First-principles data

PET-OMat-S (machine-learned potential) run on tetragonal strontium thioaluminate (No. 97) finished: cell volume V (Z = 2) = 336.5 Å³
BEEF-vdW run on Gd3O4Br (R-3m) finished: cell volume V (hexagonal axes, 24 atoms) = 429.6 Å³
SevenNet-l3i5 (machine-learned potential) run on orthorhombic aluminum tantalate (No. 65) finished: cell volume V = 126.9 Å³, number of atoms in the cell = 12
DFT-r2SCAN run on monoclinic Nb4V3Mo4 (No. 12) finished: cell volume V (Z = 2) = 347.6 Å³, volume per atom = 15.80 Å³
r²SCAN+rVV10 run on trigonal arsenic tritelluride (No. 165) finished: cell volume V = 2056 Å³, number of formula units Z = 14, volume per atom = 29.37 Å³
WC run on trigonal BaMgO2 (No. 152) finished: cell volume V = 203.7 Å³, number of formula units Z = 3
DFT-HSE06 run on cubic PuZn2 (No. 227) finished: cell volume V (Z = 8) = 469.4 Å³
DFT-r2SCAN run on cubic YNi4In (No. 216) finished: cell volume V (Z = 4) = 341.3 Å³, volume per atom = 14.22 Å³
DFT-PBE run on hexagonal Li2FeN (No. 191) finished: cell volume V = 42.88 Å³, number of formula units Z = 1
rVV10 run on ZrTeClI (R3m) finished: cell volume V (hexagonal axes) = 371.1 Å³, number of formula units Z = 3
PET-MAD-S 1.6 (machine-learned potential) run on orthorhombic PtSi (Pnma) finished: cell volume V = 121.3 Å³, number of atoms in the cell = 8
DFT-r2SCAN run on tetragonal PbCdTe2 (No. 122) finished: cell volume V = 660.8 Å³, number of atoms in the cell = 16, volume per atom = 41.30 Å³
MACE-MPA-0 (machine-learned potential) run on monoclinic HfZr3Ni2Ge2Si2 (No. 8) finished: cell volume V = 328.7 Å³, number of formula units Z = 2, volume per atom = 16.43 Å³
HSE03 run on NiAg8 (I4/mmm) finished: cell volume V = 304.2 Å³, number of formula units Z = 2
r²SCAN+rVV10 run on NiNb3F18 (P-1) finished: cell volume V (Z = 2) = 568.0 Å³
BEEF-vdW run on rhombohedral Na5Ga2 (No. 166) finished: cell volume V (hexagonal axes, 21 atoms) = 570.8 Å³, volume per atom = 27.18 Å³